Computed values

compound & space group & case & method & remark & result \\
\hline
AlCo2Ta2Sb & I-42d, tetragonal & hole carriers & HSE06 with spin–orbit coupling & - & highest power factor over relaxation time (300 K) 12 ×10¹⁰ W/(m K² s); highest power factor over relaxation time (600 K) 30 ×10¹⁰ W/(m K² s); highest power factor over relaxation time (900 K) 41 ×10¹⁰ W/(m K² s) \\
GeO2N & Pm, monoclinic & - & r²SCAN+rVV10 and r²SCAN & - & strongest Raman line 479 cm-1; strongest Raman line percent of area 33; strongest Raman line efficiency 120 ×10⁻⁹ per cm per sr; total Raman efficiency 360 ×10⁻⁹ per cm per sr; mean electronic permittivity 2.58 \\
Na6Mn2V4O15 & P2/c & - & r²SCAN+U & - & hole mass (along b) 2.0 m_e; hole mass (along c) 43 m_e \\
AgBaSeF & P4/nmm, tetragonal & hydrogen at an interstitial site & r²SCAN with HSE06 band edges & - & transition level above valence band (+1/-1) 1.42 eV; transition level below conduction band (+1/-1) 0.84 eV \\
Re2Tm5O12 & C2/m, monoclinic & - & r2SCAN meta-GGA & - & elastic constant (C46) 12.9 GPa \\
Bi3Al2Ga3Sb2 & C2, monoclinic & - & r2SCAN meta-GGA & - & lattice constant a 14.02 Å; lattice constant b 6.274 Å; lattice constant c 9.918 Å; density 6.099 g/cm³; mean distance to the nearest neighbour 2.693 Å; β of the conventional cell 135.0 ° \\
Nb4Li2O11 & C2/m, monoclinic & hole carriers & r²SCAN with spin–orbit coupling & The holes are so heavy that they may hop rather than move in bands, which the calculation assumes & Seebeck coefficient at 900 K (doping 1e+18 per cm³) 833 μV/K; Seebeck coefficient at 900 K (doping 1e+19 per cm³) 635 μV/K; Seebeck coefficient at 900 K (doping 1e+20 per cm³) 436 μV/K; Seebeck coefficient at 900 K (doping 1e+21 per cm³) 237 μV/K \\
SnAu2BaSe3S & P1, triclinic & hole carriers & r²SCAN with spin–orbit coupling & The undoped crystal's own electrons and holes change the coefficient by 10 μV/K or more up to 10¹⁸ per cm³ at 900 K, and the second set's often at heavier doping and lower temperature too. Those values hang on the gap, and on giving electrons and holes the same relaxation time. r2SCAN usually makes a gap too narrow. HSE06 gives these bands a gap of 1.29 eV & highest power factor over relaxation time (300 K) 3.9 ×10¹⁰ W/(m K² s); highest power factor over relaxation time (600 K) 9.9 ×10¹⁰ W/(m K² s); highest power factor over relaxation time (900 K) 16 ×10¹⁰ W/(m K² s) \\
Ge2TeSe & Pm, monoclinic & - & HSE06 with spin–orbit coupling & - & undoped Seebeck coefficient (third, 300 K) 148 μV/K; undoped Seebeck coefficient (third, 600 K) -97 μV/K; undoped Seebeck coefficient (third, 900 K) -20 μV/K \\
Pt4Pd4Rh & I4/mmm, tetragonal & - & r2SCAN meta-GGA & - & shear modulus 80.7 GPa; Young's modulus 216 GPa; Poisson ratio 0.34; density 16.1 g/cm³; hydrostatic bulk modulus 222 GPa; universal anisotropy index 0.55 \\
Ag2SnSe3 & Cmc21 & (010) surface, 3.7 Å film & DFT-LDA & doubtful: it includes the strain energy of another functional's geometry & surface energy 0.4 J/m² \\
orthorhombic HfSrO3 & Pnma, orthorhombic & oxygen vacancy defect, site 4c at 0.48 0.25 0.57 & r²SCAN with HSE06 band edges & further charges may be stable & emission width at 300 K (hole capture at charge +1) 0.61 eV \\
Heusler MnRu2Si & - & - & OFR2 & in its own antiferromagnetic order & net moment 0.0 μB per atom \\
Al2InP3 & Cc, monoclinic & hydrogen at an interstitial site, in the growth that favours it most & r²SCAN with HSE06 band edges & - & formation energy with Fermi level in mid gap 1.88 eV \\
VS2 & Pa-3, cubic & on the lattice of MnS2 & DFT (PBEsol) & - & lowest optical phonon at the zone centre (negative if imaginary) -226.5 cm⁻¹ \\
Al5NiMg & P4/mmm, tetragonal & - & r2SCAN meta-GGA & - & states at the Fermi level per eV per atom of its element (Ni 3d) 0.28; states at the Fermi level per eV per atom of its element (Al 3p) 0.24 \\